DFT results

AuYBaTe₂Se (space group Cmcm)
functional: r2SCAN+SOC
remark: The undoped crystal's own electrons and holes change the coefficient by 10 μV/K or more up to 10¹⁸ per cm³ at 900 K, and the second set's often at heavier doping and lower temperature too. Those values hang on the gap, and on giving electrons and holes the same relaxation time. r2SCAN usually makes a gap too narrow. HSE06 gives these bands a gap of 1.18 eV
undoped conductivity σ divided by scattering time τ at 600 K: 0.00063 ×10¹⁸ per Ω m s
undoped conductivity σ divided by scattering time τ at 900 K: 0.020 ×10¹⁸ per Ω m s

Ba₅Sb₄ (space group Cmce)
functional: r2SCAN+SOC
remark: The undoped crystal's own electrons and holes change the coefficient by 10 μV/K or more up to 10¹⁹ per cm³ at 600 K and up to 10²⁰ at 900 K, and the second set's often at heavier doping and lower temperature too. Those values hang on the gap, and on giving electrons and holes the same relaxation time. r2SCAN usually makes a gap too narrow. HSE06 gives these bands a gap of 0.69 eV
intrinsic electrical conductivity in the a direction divided by the relaxation time at 300 K: 0.00014 ×10¹⁸ per Ω m s
intrinsic electrical conductivity in the a direction divided by the relaxation time at 600 K: 0.017 ×10¹⁸ per Ω m s
intrinsic electrical conductivity in the a direction divided by the relaxation time at 900 K: 0.087 ×10¹⁸ per Ω m s
σb/τ (undoped, 300 K): 0.00088 ×10¹⁸ per Ω m s
σb/τ (undoped, 600 K): 0.17 ×10¹⁸ per Ω m s
σb/τ (undoped, 900 K): 1.0 ×10¹⁸ per Ω m s